Simulation summary

1H-AlCaSi by r2SCAN (remark: metallic, and in good metals electrons carry most of the heat) => κe (Wiedemann–Franz, 300 K) 16 W m-1 K-1, ratio of bulk modulus to shear modulus 1.40, vl 7.09 km/s, vt 4.29 km/s, vm 4.74 km/s, T_Debye 501 K, minimum lattice thermal conductivity κ_min 1.1 W m-1 K-1
orthorhombic ZnSc3 (space group Imma, no. 74) by r2SCAN => Curie point temperature 58 K, magnetic ordering temperature in the mean-field approximation 83 K, θCW 83 K, magnon band width 251 meV
Sr4CaZn (space group P4/mmm), -2.4% biaxial strain in the (001) plane by PET-MAD-S 1.6 (machine-learned potential) => ΔE vs. the undeformed cell 4.370 meV per atom, average in-plane normal stress (+ tensile, − compressive) -0.675 GPa
Sr2Zn3Ge (space group Pmm2) by r2SCAN+rVV10 => density ρ 4.99 g/cm^3, energy relative to the most stable decomposition products 45 meV per atom, cohesive energy 2.57 eV per atom, D(EF) 0.48 per eV per atom
Ba2Mg2Zn15 (space group R-3m) by r2SCAN => Mg NQCC (absolute value) 2.08 MHz, highest NQR transition frequency for Mg 0.623 MHz
chernovite (yttrium arsenate), free holes by HSE06 with spin–orbit coupling => S at carrier concentration 1e+18 cm⁻³ and T = 600 K 832 μV K⁻¹, S at carrier concentration 1e+19 cm⁻³ and T = 600 K 634 μV K⁻¹, S at carrier concentration 1e+20 cm⁻³ and T = 600 K 436 μV K⁻¹, S at carrier concentration 1e+21 cm⁻³ and T = 600 K 244 μV K⁻¹
tetragonal CaMoO4 (calcium molybdate) (space group I4_1/amd, no. 141), (1 0 0)-oriented surface, O termination above CaMoO2 by r2SCAN => energy of occupied surface states above the valence band maximum 0.27 eV, mean tensile surface stress (τ11 + τ22)/2 0.8 N/m
NbFeBe4 (space group F-43m), double counting: fixed, bands: r2scan, kelvin: 600 by r2SCAN+DMFT at 600 K with a fixed double counting => spectral weight on magnetic ions normalised to the total at the poorer edge of the DMFT energy gap, assigned 0 if there is no gap or a broad band sets it 0.00 %
inverse trirutile WCr2O6 (space group P4_2/mnm, no. 136), (1 1 0)-oriented surface, atoms: relaxed in HSE06 by HSE06, as a correction to r2SCAN+rVV10 => surface HSE06 ionisation potential (IP) 7.93 eV, surface electron affinity (EA) from the HSE06 hybrid functional 5.13 eV
tetragonal Sc4SbS3 (space group I4/mmm, no. 139), cell parameters taken from Sc4AsS3 by SOGGA => calculated Eg 0.00 eV
WPd2Ag (space group P4/mmm) by r2SCAN => real dielectric function ε1(633 nm) -6.0, ε2 at 633 nm 20
AlB2-type hafnium diboride, uniaxially strained by +2% along [1-100] by PET-OMAD-S (machine-learned potential) => softest optical mode frequency at q = 0 (negative if unstable) 405.8 cm⁻¹